Within DFT-r2SCAN, Cu9Ti2O6(B2O5)2(BO3)2 (space group P-1) is found to have an elastic constant (C45) of 2.6 GPa, an elastic constant (C46) of 38.0 GPa and an elastic constant (C56) of 3.9 GPa. VFe₄Rh (space group Cmmm) was studied in DFT-r2SCAN, where its elastic constant (C44) equals 115 GPa, its elastic constant (C55) equals 61.1 GPa and its elastic constant (C66) equals 120 GPa. ScPd₅Zn₂ (space group I4/mmm) was studied in DFT-r2SCAN, where its elastic constant (C11) equals 227 GPa, its elastic constant (C12) equals 114 GPa, its elastic constant (C13) equals 138 GPa, its elastic constant (C33) equals 197 GPa, its elastic constant (C44) equals 79.4 GPa and its elastic constant (C66) equals 71.5 GPa. Ti₃ZnIn (space group C2/m) was studied in DFT-r2SCAN, where its elastic constant (C11) equals 180 GPa, its elastic constant (C12) equals 81.2 GPa, its elastic constant (C13) equals 25.6 GPa, its elastic constant (C22) equals 194 GPa, its elastic constant (C23) equals 66.6 GPa and its elastic constant (C33) equals 218 GPa. Within DFT-r2SCAN, Fe₃NiSb₄ (space group P2/m) is found to have an elastic constant (C46) of 3.7 GPa. Within r2SCAN+rVV10, C8H4N8 (space group P21) is found to have an elastic constant (C11) of 33.0 GPa, an elastic constant (C12) of 11.9 GPa, an elastic constant (C13) of 11.8 GPa, an elastic constant (C22) of 15.7 GPa, an elastic constant (C23) of 9.6 GPa and an elastic constant (C33) of 17.9 GPa. Within DFT-r2SCAN, Mg₂ZnAs₂ (space group Ibam) is found to have an elastic constant (C11) of 102 GPa, an elastic constant (C12) of 46.3 GPa, an elastic constant (C13) of 40.1 GPa, an elastic constant (C22) of 86.9 GPa, an elastic constant (C23) of 63.9 GPa and an elastic constant (C33) of 91.2 GPa. Within DFT-r2SCAN, TiNb₁₄Al (space group P4/mmm) is found to have an elastic constant (C11) of 232 GPa, an elastic constant (C12) of 134 GPa, an elastic constant (C13) of 132 GPa, an elastic constant (C33) of 233 GPa, an elastic constant (C44) of 18.7 GPa and an elastic constant (C66) of 35.6 GPa. Within r2SCAN+rVV10, InS (space group Immm) is found to have an elastic constant (C44) of 21.6 GPa, an elastic constant (C55) of 4.9 GPa and an elastic constant (C66) of 27.6 GPa. Within DFT-r2SCAN, Y₅Ga₄ (space group C2/m) is found to have an elastic constant (C44) of 64.6 GPa, an elastic constant (C55) of 40.4 GPa, an elastic constant (C66) of 53.5 GPa, an elastic constant (C15) of -11.7 GPa, an elastic constant (C25) of 7.7 GPa and an elastic constant (C35) of -18.9 GPa. Within r2SCAN+rVV10, C₅H₅ON₃ (space group P-1) is found to have an elastic constant (C11) of 34.9 GPa, an elastic constant (C12) of 7.2 GPa, an elastic constant (C13) of 22.4 GPa, an elastic constant (C22) of 42.1 GPa, an elastic constant (C23) of 6.9 GPa and an elastic constant (C33) of 22.8 GPa. Within r2SCAN+rVV10 and r2SCAN, BaZnOTe (space group P6₃mc) is found to have an elastic constant (C11) of 89.3 GPa, an elastic constant (C12) of 51.3 GPa, an elastic constant (C13) of 31.4 GPa, an elastic constant (C33) of 65.5 GPa and an elastic constant (C44) of 21.2 GPa. Within DFT-r2SCAN, Hf₃Zr₃CoSb₂ (space group P-62m) is found to have an elastic constant (C11) of 227 GPa, an elastic constant (C12) of 88.2 GPa, an elastic constant (C13) of 81.0 GPa, an elastic constant (C33) of 200 GPa and an elastic constant (C44) of 93.3 GPa. Hf2Co2Ir2InGa (space group P-4m2) was studied in DFT-r2SCAN, where its elastic constant (C11) equals 312 GPa, its elastic constant (C12) equals 100 GPa, its elastic constant (C13) equals 157 GPa, its elastic constant (C33) equals 257 GPa, its elastic constant (C44) equals 104 GPa and its elastic constant (C66) equals 53.7 GPa. TiAsSe₄ (space group C2/m) was studied in r2SCAN+rVV10, where its elastic constant (C44) equals 29.7 GPa, its elastic constant (C55) equals 20.8 GPa, its elastic constant (C66) equals 19.8 GPa, its elastic constant (C15) equals -10.9 GPa, its elastic constant (C25) equals -9.5 GPa and its elastic constant (C35) equals -26.7 GPa. Within DFT-r2SCAN, ScGaAl2O6 (space group C2/c) is found to have an elastic constant (C44) of 114 GPa, an elastic constant (C55) of 93.2 GPa, an elastic constant (C66) of 62.6 GPa, an elastic constant (C15) of 10.1 GPa, an elastic constant (C25) of 20.5 GPa and an elastic constant (C35) of -7.5 GPa. Within r2SCAN+rVV10, SrAl4Se7 (space group Pmn21) is found to have an elastic constant (C44) of 11.7 GPa, an elastic constant (C55) of 6.7 GPa and an elastic constant (C66) of 5.8 GPa. C₈H₁₂I₂ (space group C2/c) was studied in r2SCAN+rVV10, where its elastic constant (C11) equals 17.9 GPa, its elastic constant (C12) equals 5.7 GPa, its elastic constant (C13) equals 3.9 GPa, its elastic constant (C22) equals 13.2 GPa, its elastic constant (C23) equals 5.3 GPa and its elastic constant (C33) equals 19.2 GPa. Within r2SCAN+rVV10, Sb₃As₂ (space group R-3m) is found to have an elastic constant (C11) of 116 GPa, an elastic constant (C12) of 42.5 GPa, an elastic constant (C13) of 60.3 GPa, an elastic constant (C33) of 99.6 GPa, an elastic constant (C44) of 53.0 GPa and an elastic constant (C14) of -22.5 GPa. Within DFT-r2SCAN, Ni₈P (space group I4/mmm) is found to have an elastic constant (C11) of 373 GPa, an elastic constant (C12) of 107 GPa, an elastic constant (C13) of 180 GPa, an elastic constant (C33) of 291 GPa, an elastic constant (C44) of 121 GPa and an elastic constant (C66) of 42.9 GPa. Within r2SCAN+rVV10, CrAsSe₄ (space group C2/m) is found to have an elastic constant (C44) of 42.6 GPa, an elastic constant (C55) of 21.5 GPa, an elastic constant (C66) of 11.9 GPa, an elastic constant (C15) of -15.2 GPa, an elastic constant (C25) of -4.1 GPa and an elastic constant (C35) of -29.7 GPa. Tm₃Ir (space group Pnma) was studied in DFT-r2SCAN, where its elastic constant (C11) equals 113 GPa, its elastic constant (C12) equals 52.4 GPa, its elastic constant (C13) equals 62.6 GPa, its elastic constant (C22) equals 87.8 GPa, its elastic constant (C23) equals 58.4 GPa and its elastic constant (C33) equals 107 GPa. Within r2SCAN+rVV10, NaAuI6 (space group P-1) is found to have an elastic constant (C11) of 20.5 GPa, an elastic constant (C12) of 8.9 GPa, an elastic constant (C13) of 9.2 GPa, an elastic constant (C22) of 20.0 GPa, an elastic constant (C23) of 10.0 GPa and an elastic constant (C33) of 10.6 GPa. Within r2SCAN+rVV10 and r2SCAN, Sr₂ZnAs₂ (space group Cmc2₁) is found to have an elastic constant (C11) of 108 GPa, an elastic constant (C12) of 32.3 GPa, an elastic constant (C13) of 29.9 GPa, an elastic constant (C22) of 73.6 GPa, an elastic constant (C23) of 36.2 GPa and an elastic constant (C33) of 63.2 GPa.